Calculated properties

AlTaO4 (C2/m), at 300 K
functional: DFT-r2SCAN
frequency below which heat is carried (50%): 65 cm-1
frequency below which heat is carried (90%): 160 cm-1

C<sub>10</sub>H<sub>12</sub>Nd<sub>2</sub>O<sub>14</sub> (P-1)
functional: r2SCAN+rVV10
electron density of states mass: 18 m_e
effective density of conduction states at 300 K: 2e+21 per cm³
distance to the next conduction band: 0.96 eV
hole mass: 5.9 m_e
hole density of states mass: 7.3 m_e
effective density of valence states at 300 K: 5e+20 per cm³

NiGeB<sub>2</sub>O<sub>6</sub> (R-3)
functional: r2SCAN+U
field gradient Vzz (Ni): -0.61 ×10²¹ V/m²
field gradient's asymmetry (Ni): 0.00
quadrupole coupling size (Ni): 2.38 MHz
highest NQR line (Ni): 1.19 MHz
field gradient Vzz (Ge): -0.59 ×10²¹ V/m²
field gradient's asymmetry (Ge): 0.00

SnGe<sub>5</sub>Te<sub>7</sub> (Cmc2<sub>1</sub>)
functional: r2SCAN+rVV10
mean Bader basin volume (Sn): 26.3 Å³
mean Bader basin volume (Ge): 19.7 Å³
mean Bader basin volume (Te): 33.9 Å³

Li2Ga2Se3Te (C2), +1% biaxial strain in the (010) plane
functional: DFT-r2SCAN
lowest optical phonon at the zone centre (negative if imaginary): 67.52 cm⁻¹
mean electronic relative permittivity: 5.726
long-wavelength refractive index (mean over directions): 2.393

ZnHf<sub>5</sub> (P4/mmm)
functional: DFT-r2SCAN
plasma frequency: 4.10 eV
rms Fermi velocity: 3.45 ×10⁵ m/s
resistivity times mean free path: 11.0 ×10⁻¹⁶ Ω m²
lowest plasma frequency: 2.93 eV
highest plasma frequency: 4.58 eV
resistivity times mean free path along best axis: 9.02 ×10⁻¹⁶ Ω m²

RbLi3Zn4F12 (Im-3)
functional: r2SCAN with spin–orbit coupling
valence spin splitting: 0.00 meV
valence spin splitting coefficient α: 0.00 eV Å
conduction spin splitting: 0.00 meV
conduction spin splitting coefficient α: 0.00 eV Å

In<sub>3</sub>ScHo<sub>2</sub>Te<sub>6</sub> (C2/m)
functional: r2SCAN+rVV10
states at Fermi level with spin-orbit coupling: 0.06 per eV per atom

SnIn<sub>2</sub>ZnP<sub>4</sub> (I-4)
functional: r2SCAN+rVV10
density: 4.67 g/cm³
energy above competing phases: 3 meV/atom
cohesive energy: 3.38 eV/atom

Si (100) with a tetragonal PbTiO<sub>3</sub> (210) overlayer, fit 2
functional: r2SCAN+rVV10 with HSE06 band edges
valence offset (film less substrate): -1.72 eV
conduction offset (film less substrate): 0.0251 eV

CuPt<sub>6</sub>Sb (P4/mmm)
functional: DFT-r2SCAN
states at the Fermi level: 0.77 per eV per atom

CdMg<sub>3</sub>Te<sub>4</sub> (P-4m2), aluminum substituting for magnesium (Al<sub>Mg</sub>), defect at 2f (0.5, 0.5, 0.25), synthesis conditions under which it forms most readily
functional: r2SCAN+rVV10 with HSE06 band edges
formation energy with Fermi level in mid gap: 0.11 eV

α-quartz SiO<sub>2</sub>, hafnium–copper complex (Hf<sub>Si</sub>–Cu<sub>i</sub>)
functional: DFT-HSE06
remark: the host may rearrange around Hf_Si–Cu_i(-1); shallow levels aren't counted
lowest stable charge: -1 e

SnZnNi (F-43m), neutral nickel monovacancy (V<sub>Ni</sub>), in the nickel-rich limit
functional: DFT-r2SCAN
unrelaxed formation energy: 0.82 eV
change of net moment: 0.0 μB

In<sub>4</sub>Pd<sub>2</sub>MgBa (Amm2)
functional: DFT-r2SCAN
permittivity at 633 nm (ε1): -8.7
permittivity at 633 nm (ε2): 20

Ni3Sn-type SnMn<sub>3</sub>, isolated V solute atom
functional: DFT-r2SCAN
remark: it replaces Mn
heat of solution at saturation: 0.23 eV
change of volume: -1.0 Å³ per solute atom
solute moment: 2.1 μB

amorphous Zr₂₁.₄Lu₇.₁Y₃.₉La₃.₂O₆₄.₃
functional: DFT-r2SCAN
remark: a learned potential made the glass
static dielectric constant: 22.5

ScMo5 (C2/m), (100) surface, 4.8 Å film
functional: DFT-r2SCAN
mean distance to the nearest neighbour: 2.582 Å
distance between the film's outermost nuclei: 3.117 Å
shortest distance between two atoms: 2.496 Å

Bi<sub>10</sub>O<sub>24</sub>Se<sub>3</sub> (C2), CB electrons
functional: HSE06 with spin–orbit coupling
Seebeck coefficient at 300 K (doping 1e+18 per cm³): -524 μV/K
Seebeck coefficient at 300 K (doping 1e+19 per cm³): -328 μV/K
Seebeck coefficient at 300 K (doping 1e+20 per cm³): -144 μV/K
Seebeck coefficient at 300 K (doping 1e+21 per cm³): -14 μV/K

BaLa3Y2ScHfO12 (P1), (010) surface
functional: DFT-r2SCAN
surface energy: 1.25 J/m2

L21 GaCo<sub>2</sub>Ta, (001) biaxial strain, ε<sub>∥</sub> = -3.6%, ε<sub>⊥</sub> = 0
functional: DFT-PBEsol
density of states within about 0.2 eV of the Fermi level: 0.656 states/eV per atom
mean Fermi velocity: 2.525 10⁵ m/s
spin polarisation near the Fermi level: -1.78 %
largest spin moment on one atom: 0.801 μB
energy relative to the unstrained cell: 53.58 meV/atom
mean in-plane stress, positive in tension: -19.38 GPa

CuZr<sub>3</sub>Y<sub>3</sub>Te<sub>2</sub> (P-62m)
functional: DFT-r2SCAN
elastic constant (C11): 143 GPa
elastic constant (C12): 52.5 GPa
elastic constant (C13): 50.1 GPa
elastic constant (C33): 123 GPa
elastic constant (C44): 64.5 GPa

glassy Si<sub>0.65</sub>Y<sub>0.24</sub>Al<sub>0.11</sub>O<sub>1.82</sub>
functional: r2SCAN+rVV10
remark: a learned potential made the glass; this method failed its lab check; its conductivities tend to be low
Allen-Feldman thermal conductivity (100 K): 0.411 W/(m K)
Allen-Feldman thermal conductivity (150 K): 0.564 W/(m K)
Allen-Feldman thermal conductivity (200 K): 0.671 W/(m K)
Allen-Feldman thermal conductivity (250 K): 0.747 W/(m K)
Allen-Feldman thermal conductivity (400 K): 0.881 W/(m K)
Allen-Feldman thermal conductivity (500 K): 0.929 W/(m K)

Ga<sub>3</sub>InAs<sub>4</sub> (Pmm2), -0.5% (010) biaxial strain
functional: GFN1-xTB (tight binding)
remark: without LO-TO splitting
highest zone-center phonon: 248 cm-1

beta-MoGe<sub>2</sub>, under uniaxial strain of +1.6% in the [110] direction
functional: DFT-r2SCAN
lattice constant a: 3.345 Å
lattice constant c: 8.167 Å
density: 8.769 g/cm³
mean distance to the nearest neighbour: 2.658 Å
shortest distance from Mo to its first shell of neighbours: 2.691 Å
longest distance from Mo to its first shell of neighbours: 2.763 Å
measured: unstrained MoGe2 (β, I4/mmm): a = 3.313, c = 8.195 Å (X-ray diffraction); unstrained MoGe2 (β, MoSi2 type, I4/mmm): density 8.91 g/cm³ (calculated from X-ray cell)

GdLiKF<sub>5</sub> (P2<sub>1</sub>/c)
functional: PBEsol, at the ground state's structure
estimated depth of Ce³⁺'s 5d level below the conduction band: 0.80 eV

GaCoCr (I4mm)
functional: DFT-PBEsol
density: 8.690 g/cm³
mean distance to the nearest neighbour: 2.428 Å
lattice constant a: 2.611 Å
lattice constant c: 10.13 Å
mean distance from Ga to its 12 nearest neighbours: 2.578 Å

Rb<sub>2</sub>GeCl<sub>5</sub>F (I4mm)
functional: r2SCAN+rVV10
electron mass (in the ab plane): 0.55 m_e
electron mass (along c): 0.67 m_e

TaPbP (P4/nmm)
functional: PET-MAD-S 1.6 (machine-learned potential)
lowest optical phonon at the zone centre (negative if imaginary): -39.26 cm⁻¹

Ag<sub>2</sub>PO<sub>4</sub> (P-1)
functional: DFT-r2SCAN
gap slope with pressure: 1.8 meV/GPa
calculated gap slope with log volume: -0.09 eV
calculated least direct gap slope with log volume: -0.32 eV
log moment slope with log volume: 0.50
hydrostatic bulk modulus: 51.5 GPa

PdTe<sub>2</sub> (P-3m1)
functional: MS2
formation energy: -0.40 eV/atom
measured: formation enthalpy -75.75 kJ/mol (298.15 K, solution calorimetry)

Sr2Cu5Zn5 (Pmmm)
functional: DFT-r2SCAN
bulk modulus: 78 GPa